Task: estimate the DFT-r2SCAN result for Ca2Ti7O16 (R-3).
Answer: S_vib at 50 K 12 J/(mol K), S_vib at 100 K 72 J/(mol K), S_vib at 200 K 242 J/(mol K), S_vib at 298 K 408 J/(mol K), S_vib at 600 K 775 J/(mol K) and S_vib at 1000 K 1075 J/(mol K)

Q: What does r²SCAN, harmonic give for Mg2SeS (P-4m2)?
A: The first phonon band gap edge ratio from r2SCAN (upper/lower, 1 when there is no gap) is 1.16, the r2SCAN-calculated energy of zero-point motion is 40.8 meV/atom and the vibrational contribution to the entropy at 298 K using the r²SCAN functional is 114.4 J/(mol K).

Task: estimate the DFT-PBEsol result for orthorhombic Ga1 P1 (Cmc2₁, #36).
Answer: mean coefficient of linear thermal expansion at T = 300 K 4.371 ppm/K, average Grüneisen parameter at 300 K 0.620, isobaric heat capacity at 300 K 43.76 J/(mol K) and absolute entropy at 298.15 K 53.04 J/(mol K)
When Ga1 P1 (F-43m) is measured, the Grüneisen parameter is 0.76 (high-temperature value, thermal expansion) and the standard entropy is 12.5 cal/(mol K) (298 K). When Ga1 P1 (cubic, F-43m) is measured, the heat capacity is 43.8 J/(mol K). When Ga1 P1 (zincblende, F-43m) is measured, the linear thermal expansion coefficient is 5.3 10⁻⁶/K (single crystal, 300 K, n-type, 1-8e16 cm-3).

Task: estimate the DFT-r2SCAN result for rhombohedral Au1 Rh1 S2 (R3̄m, #166).
Answer: heat capacity at constant volume (50 K) 24.8 J/(mol K), heat capacity at constant volume (100 K) 46.4 J/(mol K), heat capacity at constant volume (200 K) 75.6 J/(mol K), heat capacity at constant volume (298 K) 87.2 J/(mol K), heat capacity at constant volume (600 K) 96.4 J/(mol K) and heat capacity at constant volume (1000 K) 98.4 J/(mol K)

Q: What does DFT-r2SCAN give for monoclinic Cu4 La11 Si6 (C2/m, #12)?
A: The E_hull is 0.0 meV/atom, the cohesion energy is 4.72 eV/atom, the DOS at the Fermi level is 0.51 per eV per atom, the bare electronic specific heat coefficient γ is 25.2 mJ/(mol K²) and the volumetric mass density is 5.82 g cm⁻³.

Q: What does DFT-r2SCAN give for Mn6CN2 (P-31m)?
A: The E_hull is 38 meV/atom, the cohesion energy is 4.38 eV/atom, the DOS at the Fermi level is 0.48 per eV per atom, the bare electronic specific heat coefficient γ is 10.26 mJ/(mol K²) and the volumetric mass density is 6.24 g cm⁻³.

Q: What does DFT-r2SCAN give for Cu3Sn with Ag on 3 of 30 Cu sites and Ga on 5 of 10 Sn sites?
A: The relative formation volume ΔVf/V_elements is -8.64 %, the ΔHf is -0.0183 eV/atom and the energy relative to competing phases is 0.0424 eV/atom.

Q: What does r²SCAN+rVV10 give for Y9C4OI8 (Pmmn)?
A: The E_hull is 0.0 meV/atom, the cohesion energy is 5.27 eV/atom, the DOS at the Fermi level is 0.23 per eV per atom, the bare electronic specific heat coefficient γ is 11.9 mJ/(mol K²), the volumetric mass density is 5.18 g cm⁻³ and the formation energy with SOC is -1.422 eV/atom.

Q: What does DFT-r2SCAN give for orthorhombic Al6 Mn2 Zr3 (Pmmn, #59)?
A: The E_hull is 58 meV/atom, the cohesion energy is 4.56 eV/atom, the DOS at the Fermi level is 0.58 per eV per atom, the bare electronic specific heat coefficient γ is 15.1 mJ/(mol K²) and the volumetric mass density is 4.75 g cm⁻³.

Task: estimate the r²SCAN, harmonic, at constant volume result for orthorhombic F2 Mg1 O2 Sn1 (Pmma, #51) (element: Sn).
Answer: constant-volume heat capacity at 298 K (r2SCAN, harmonic approximation) 116.4 J/(mol K)

Task: estimate the PBEsol+DMFT result for tetragonal Pd1 Pt1 Ti1 Zn1 (I4̄m2, #119).
Answer: Sommerfeld constant 2.596 mJ/(mol K²)

Task: estimate the DFT-r2SCAN result for tetragonal Ba1 N2 Zr1 (P4/nmm, #129).
Answer: heat capacity at constant volume (50 K) 21.6 J/(mol K), heat capacity at constant volume (100 K) 44.0 J/(mol K), heat capacity at constant volume (200 K) 69.6 J/(mol K), heat capacity at constant volume (298 K) 82.0 J/(mol K), heat capacity at constant volume (600 K) 94.4 J/(mol K) and heat capacity at constant volume (1000 K) 97.6 J/(mol K)